Simulation summary

r2SCAN with HSE06 band edges gives Oᵢ in Li₈Ta₂O₉ [P1̄, no. 2] a transition level above valence band (-1/-2) of 2.56 eV and a transition level below conduction band (-1/-2) of 3.00 eV. r2SCAN+rVV10 with HSE06 band edges gives Hᵢ in Te₂SO₇ [Pmn2₁, no. 31] (remark: The perfect crystal gains by a distortion that a defect or a carrier set off in another calculation, so it is probably unstable at 0 K, and these numbers are for the undistorted form) a transition level above valence band (+1/-1) of 2.99 eV and a transition level below conduction band (+1/-1) of 1.46 eV. HSE06 hybrid DFT gives v_Sn in In₄Sn₃O₁₂ [P1, no. 1] (site 1a: 0.26 0.08 0.54) (remark: further charges may be stable) a transition level above valence band (+2/+1) of 0.94 eV, a transition level below conduction band (+2/+1) of 1.80 eV, a transition level above valence band (+1/0) of 1.57 eV and a transition level below conduction band (+1/0) of 1.17 eV. HSE06 hybrid DFT gives Y_Ru in NaYRuH₆ [F4̄3m, no. 216] (remark: further charges may be stable) a transition level above valence band (+1/0) of 3.27 eV and a transition level below conduction band (+1/0) of 0.67 eV. r2SCAN with HSE06 band edges predicts that v_S in Y₂ZnS₄ [Pnma, no. 62] (8d site (0.17, 0.52, 0.25)) (remark: further charges may be stable) has a transition level above valence band (+2/0) of 2.01 eV and a transition level below conduction band (+2/0) of 1.37 eV. r2SCAN meta-GGA gives Al on Ga's site next to interstitial Ga in wurtzite GaN [P63mc] (remark: Al_Ga–Ga_i(+3) has rearranged away from the named sites; the host may rearrange around Al_Ga–Ga_i(+1)) a transition level above valence band (+3/+1) of 1.61 eV. r2SCAN with HSE06 band edges predicts that Cl_O in BiMg₂O₂(PO₄) [Pnma, no. 62] (8d site (0.0, 0.5, 0.83)) has a transition level above valence band (+1/0) of 4.11 eV, a transition level below conduction band (+1/0) of 0.98 eV, a transition level above valence band (0/-1) of 4.62 eV and a transition level below conduction band (0/-1) of 0.46 eV. HSE06 hybrid DFT predicts that Hᵢ in ZrSnS₃ [Pnma, no. 62] has a transition level above valence band (+1/-1) of 1.29 eV and a transition level below conduction band (+1/-1) of 0.23 eV. DD-RSH-CAM gives Inᵢ in indium trifluoride [R3̄c, no. 167] (remark: further charges may be stable) a transition level above valence band (+3/+2) of 6.93 eV, a transition level below conduction band (+3/+2) of 3.47 eV, a transition level above valence band (+2/+1) of 7.08 eV and a transition level below conduction band (+2/+1) of 3.33 eV. DD-RSH-CAM predicts that Beᵢ in CdBeSe₂ [Pna2₁, no. 33] has a transition level above valence band (+2/+1) of 2.20 eV, a transition level below conduction band (+2/+1) of 1.11 eV, a transition level above valence band (+1/0) of 2.93 eV, a transition level below conduction band (+1/0) of 0.38 eV, a transition level above valence band (0/-1) of 2.93 eV and a transition level below conduction band (0/-1) of 0.38 eV. HSE06 hybrid DFT predicts that F_S in WMoSe₂S₂ [P6̄m2, no. 187] has a transition level above valence band (+1/0) of 0.37 eV and a transition level below conduction band (+1/0) of 0.89 eV. r2SCAN meta-GGA gives the (Ti_Hf + Oᵢ) complex in o-hafnium(IV) oxide [Pca2₁, no. 29] a transition level above valence band (+2/0) of 0.20 eV, a transition level above valence band (0/-2) of 1.60 eV, a transition level above valence band (-2/-3) of 3.59 eV and a transition level above valence band (-3/-4) of 4.64 eV.